Calculated properties

compound  symmetry  functional  remark  total spin moment [μB/formula unit]
Ni2AuAg3  P4/mmm  rSCAN  another spin order may be lower  0.65